DFT results

When ilmenite-type SnMnO3 is calculated with r²SCAN+U, the molar heat capacity at constant volume at 50 K is 13.5 J/(mol K), the molar heat capacity at constant volume at 100 K is 39.5 J/(mol K), the molar heat capacity at constant volume at 200 K is 78.0 J/(mol K), the molar heat capacity at constant volume at 298 K is 97.5 J/(mol K), the molar heat capacity at constant volume at 600 K is 116.5 J/(mol K) and the molar heat capacity at constant volume at 1000 K is 121.5 J/(mol K).
We ran r2SCAN on AlZn2Ag4Ca (R-3m) and found that its E above hull is 115 meV atom⁻¹, its E_coh is 2.61 eV/atom, its DOS at the Fermi level is 0.30 per eV per atom, its bare linear specific-heat coefficient γb is 5.60 mJ/(mol K²) and its volumetric mass density is 7.03 g/cc.
We ran PBEsol+DMFT on CuSrBr4 (I4/mcm) and found that its Sommerfeld coefficient γ is 11.262 mJ/(mol K²).
When CsIr(PO4)2 (R-3) is calculated with r2SCAN, the E above hull is 22 meV atom⁻¹, the E_coh is 5.00 eV/atom, the DOS at the Fermi level is 0.19 per eV per atom, the bare linear specific-heat coefficient γb is 5.4 mJ/(mol K²), the volumetric mass density is 4.62 g/cc and the formation enthalpy with spin-orbit coupling is -1.909 eV/atom.
We ran r²SCAN, harmonic on TaPd (P4/nmm) and found that its ratio of the frequencies just above and just below the lowest phonon gap in r2SCAN (1 for a gapless spectrum) is 1, its r2SCAN zero-point vibrational energy is 25.7 meV atom⁻¹ and its DFT (r2SCAN) vibrational entropy at T = 298 K is 73.8 J/(mol K).
We ran r2SCAN on Al3Cu2NiTi2Sc (Amm2) and found that its E above hull is 40 meV atom⁻¹, its E_coh is 4.52 eV/atom, its DOS at the Fermi level is 0.59 per eV per atom, its bare linear specific-heat coefficient γb is 12.51 mJ/(mol K²) and its volumetric mass density is 5.00 g/cc.
We ran r²SCAN+U on FeNa2F5 (C2/c) and found that its molar heat capacity at constant volume at 50 K is 34.4 J/(mol K), its molar heat capacity at constant volume at 100 K is 88.0 J/(mol K), its molar heat capacity at constant volume at 200 K is 148.0 J/(mol K), its molar heat capacity at constant volume at 298 K is 172.0 J/(mol K), its molar heat capacity at constant volume at 600 K is 192.0 J/(mol K) and its molar heat capacity at constant volume at 1000 K is 196.8 J/(mol K).
When GaCo5C2 (Immm) (+0.5% biaxial strain in the (001) plane) is calculated with PBEsol+DMFT, the Sommerfeld coefficient γ is 26.112 mJ/(mol K²).
We ran r2SCAN on Cr3Ni12In (P4/mmm) and found that its E above hull is 38 meV atom⁻¹, its E_coh is 4.28 eV/atom, its DOS at the Fermi level is 0.98 per eV per atom, its bare linear specific-heat coefficient γb is 36.8 mJ/(mol K²) and its volumetric mass density is 8.90 g/cc.
When SnZnBa2S5 (Cmc21) is calculated with r²SCAN+rVV10, the molar heat capacity at constant volume at 50 K is 68.4 J/(mol K), the molar heat capacity at constant volume at 100 K is 137.7 J/(mol K), the molar heat capacity at constant volume at 200 K is 193.5 J/(mol K), the molar heat capacity at constant volume at 298 K is 209.7 J/(mol K), the molar heat capacity at constant volume at 600 K is 220.5 J/(mol K) and the molar heat capacity at constant volume at 1000 K is 223.2 J/(mol K).
When NiPtSe4 (P2/m) (on the lattice of PtNiS4) is calculated with PBEsol+DMFT, the Sommerfeld coefficient γ is 7.452 mJ/(mol K²).
When RhRuHf4 (P4/mmm) is calculated with PBEsol+DMFT, the Sommerfeld coefficient γ is 10.152 mJ/(mol K²).
When MnTi6Ge (F4132) is calculated with r²SCAN, harmonic, the ratio of the frequencies just above and just below the lowest phonon gap in r2SCAN (1 for a gapless spectrum) is 1, the r2SCAN zero-point vibrational energy is 33.2 meV atom⁻¹ and the DFT (r2SCAN) vibrational entropy at T = 298 K is 244.8 J/(mol K).
We ran PBEsol+DMFT on FePrGe3 (I4mm) and found that its Sommerfeld coefficient γ is 6.075 mJ/(mol K²).
When Ni2ZrMgSb2 (I-42d) is calculated with r2SCAN, the molar heat capacity at constant volume at 50 K is 31.8 J/(mol K), the molar heat capacity at constant volume at 100 K is 88.2 J/(mol K), the molar heat capacity at constant volume at 200 K is 129.0 J/(mol K), the molar heat capacity at constant volume at 298 K is 139.8 J/(mol K), the molar heat capacity at constant volume at 600 K is 147.0 J/(mol K) and the molar heat capacity at constant volume at 1000 K is 148.8 J/(mol K).
When AgMnSeF2 (P4/mmm) is calculated with r2SCAN, the E above hull is 95 meV atom⁻¹, the E_coh is 3.76 eV/atom, the DOS at the Fermi level is 0.23 per eV per atom, the bare linear specific-heat coefficient γb is 2.70 mJ/(mol K²) and the volumetric mass density is 5.65 g/cc.